Calculations on beta′-CuZn with PBE yield an isotropically averaged linear thermal expansion coefficient (TEC) at room temperature of 21.69 ×10⁻⁶ K⁻¹, a mean Gruneisen parameter ⟨γ⟩ (300 K) of 2.420, a constant-pressure heat capacity (Cp) at room temperature of 50.52 J/(mol K) and an entropy S at T = 298.15 K of 76.78 J/(mol K). Experiment gives it a heat capacity of 49.2 J/(mol K) (298 K).
Calculations on SrGaSiH (P3m1) with PET-OMAD-S (machine-learned potential) yield an isotropically averaged linear thermal expansion coefficient (TEC) at room temperature of 18.08 ×10⁻⁶ K⁻¹, a mean Gruneisen parameter ⟨γ⟩ (300 K) of 1.508, a constant-pressure heat capacity (Cp) at room temperature of 77.32 J/(mol K) and an entropy S at T = 298.15 K of 103.80 J/(mol K).
Calculations on ordered ZnSe₀.₂₅S₀.₇₅ (P4̄3m) with PET-OMAD-S (machine-learned potential) yield an isotropically averaged linear thermal expansion coefficient (TEC) at room temperature of 6.743 ×10⁻⁶ K⁻¹, a mean Gruneisen parameter ⟨γ⟩ (300 K) of 0.769, a constant-pressure heat capacity (Cp) at room temperature of 45.86 J/(mol K) and an entropy S at T = 298.15 K of 62.26 J/(mol K).
Calculations on Sc₃Pt₂Au intermetallic (P3̄m1) with PBEsol yield an isotropically averaged linear thermal expansion coefficient (TEC) at room temperature of 13.60 ×10⁻⁶ K⁻¹, a mean Gruneisen parameter ⟨γ⟩ (300 K) of 2.493, a constant-pressure heat capacity (Cp) at room temperature of 150.66 J/(mol K) and an entropy S at T = 298.15 K of 265.68 J/(mol K).
With PBEsol, we obtain for CsCl-type RuSi an isotropically averaged linear thermal expansion coefficient (TEC) at room temperature of 7.835 ×10⁻⁶ K⁻¹, a mean Gruneisen parameter ⟨γ⟩ (300 K) of 2.188, a constant-pressure heat capacity (Cp) at room temperature of 44.74 J/(mol K) and an entropy S at T = 298.15 K of 46.58 J/(mol K).
With PET-OMAD-S (machine-learned potential), we obtain for Ta3Mo (Fm-3m) an isotropically averaged linear thermal expansion coefficient (TEC) at room temperature of 7.866 ×10⁻⁶ K⁻¹, a mean Gruneisen parameter ⟨γ⟩ (300 K) of 1.938, a constant-pressure heat capacity (Cp) at room temperature of 97.56 J/(mol K) and an entropy S at T = 298.15 K of 153.84 J/(mol K).
With PBEsol, we obtain for AlGaP2 (P-4m2) an isotropically averaged linear thermal expansion coefficient (TEC) at room temperature of 3.857 ×10⁻⁶ K⁻¹, a mean Gruneisen parameter ⟨γ⟩ (300 K) of 0.573, a constant-pressure heat capacity (Cp) at room temperature of 85.04 J/(mol K) and an entropy S at T = 298.15 K of 95.12 J/(mol K).
Calculations on B1 BaS with PET-OMAD-S (machine-learned potential) yield an isotropically averaged linear thermal expansion coefficient (TEC) at room temperature of 13.08 ×10⁻⁶ K⁻¹, a mean Gruneisen parameter ⟨γ⟩ (300 K) of 1.381, a constant-pressure heat capacity (Cp) at room temperature of 48.94 J/(mol K) and an entropy S at T = 298.15 K of 80.84 J/(mol K). When BaS (Fm-3m) is measured, the linear thermal expansion coefficient is 12 10⁻⁶/K (cubic, 298 to 1273 K), the heat capacity is 49.4 J/(mol K) (298.15 K) and the standard entropy is 78.2 J/(mol K) (cubic, 298 K).
Calculations on rock-salt CsH (Fm-3m) with PBEsol (remark: doubtful) yield an isotropically averaged linear thermal expansion coefficient (TEC) at room temperature of 35.15 ×10⁻⁶ K⁻¹, a mean Gruneisen parameter ⟨γ⟩ (300 K) of 0.989, a constant-pressure heat capacity (Cp) at room temperature of 41.32 J/(mol K) and an entropy S at T = 298.15 K of 72.16 J/(mol K). Measurements on CsH (Fm-3m) find a heat capacity of 40.6 J/(mol K) (298 K).
Calculations on calcium cadmium oxide (Ca₃CdO₄) (Pm3̄m) with PBEsol yield an isotropically averaged linear thermal expansion coefficient (TEC) at room temperature of 12.27 ×10⁻⁶ K⁻¹, a mean Gruneisen parameter ⟨γ⟩ (300 K) of 1.693, a constant-pressure heat capacity (Cp) at room temperature of 174.24 J/(mol K) and an entropy S at T = 298.15 K of 178.00 J/(mol K).
Calculations on bcc Cr (at 2 GPa) with PET-OMAD-S (machine-learned potential) yield an isotropically averaged linear thermal expansion coefficient (TEC) at room temperature of 8.489 ×10⁻⁶ K⁻¹, a mean Gruneisen parameter ⟨γ⟩ (300 K) of 1.956, a constant-pressure heat capacity (Cp) at room temperature of 22.40 J/(mol K) and an entropy S at T = 298.15 K of 22.63 J/(mol K). As measured, Cr (Im-3m) at ambient pressure has a linear thermal expansion coefficient of 6.2 10⁻⁶/K (273 to 373 K), a Grüneisen parameter of 0.9, a heat capacity of 23.3 J/(mol K) (300 K, bulk) and a standard entropy of 23.77 J/(mol K).
Calculations on cubic Li₂S with LDA yield an isotropically averaged linear thermal expansion coefficient (TEC) at room temperature of 20.25 ×10⁻⁶ K⁻¹, a mean Gruneisen parameter ⟨γ⟩ (300 K) of 1.187, a constant-pressure heat capacity (Cp) at room temperature of 62.82 J/(mol K) and an entropy S at T = 298.15 K of 56.67 J/(mol K). In the lab, Li2S (Fm-3m) shows a standard entropy of 61 J/(mol K) (298 K).
With PBEsol, we obtain for B1 HfN (at 3 GPa) an isotropically averaged linear thermal expansion coefficient (TEC) at room temperature of 5.746 ×10⁻⁶ K⁻¹, a mean Gruneisen parameter ⟨γ⟩ (300 K) of 1.812, a constant-pressure heat capacity (Cp) at room temperature of 39.74 J/(mol K) and an entropy S at T = 298.15 K of 43.50 J/(mol K). Measurements on HfN (Fm-3m) at ambient pressure find a linear thermal expansion coefficient of 6.9 10⁻⁶/K (293 to 1373 K, porosity 3.1%), a heat capacity of 40.4 J/(mol K) and a standard entropy of 45 J/(mol K) (298 K).
With PBE, we obtain for rock-salt RbI (Fm3̄m) an isotropically averaged linear thermal expansion coefficient (TEC) at room temperature of 46.33 ×10⁻⁶ K⁻¹, a mean Gruneisen parameter ⟨γ⟩ (300 K) of 1.665, a constant-pressure heat capacity (Cp) at room temperature of 53.04 J/(mol K) and an entropy S at T = 298.15 K of 121.76 J/(mol K). Measurements on it find a linear thermal expansion coefficient of 39.7 10⁻⁶/K (NaCl structure, 298 K, X-ray camera), a Grüneisen parameter of 1.51 (NaCl structure, 298 K, thermal expansion data), a heat capacity of 53.18 J/(mol K) (298 K) and a standard entropy of 118 J/(mol K) (cubic, 298 K).
With PET-OMAD-S (machine-learned potential), we obtain for rock-salt ScN (Fm-3m) an isotropically averaged linear thermal expansion coefficient (TEC) at room temperature of 7.870 ×10⁻⁶ K⁻¹, a mean Gruneisen parameter ⟨γ⟩ (300 K) of 1.641, a constant-pressure heat capacity (Cp) at room temperature of 37.84 J/(mol K) and an entropy S at T = 298.15 K of 29.70 J/(mol K). In the lab, it shows a linear thermal expansion coefficient of 8.4 10⁻⁶/K (face-centred cubic, 293 to 1343 K), a heat capacity of 37 J/(mol K) and a standard entropy of 29.7 J/(mol K) (298.15 K).
Calculations on CsCl-type NiAl with PET-OMAD-S (machine-learned potential) yield an isotropically averaged linear thermal expansion coefficient (TEC) at room temperature of 14.06 ×10⁻⁶ K⁻¹, a mean Gruneisen parameter ⟨γ⟩ (300 K) of 2.074, a constant-pressure heat capacity (Cp) at room temperature of 45.90 J/(mol K) and an entropy S at T = 298.15 K of 52.90 J/(mol K). In the lab, NiAl (Pm-3m) shows a linear thermal expansion coefficient of 15.1 10⁻⁶/K (B2 (CsCl type)), a heat capacity of 10.984 cal/(mol K) (298 K) and a standard entropy of 54.1 J/(mol K) (cubic, 298 K).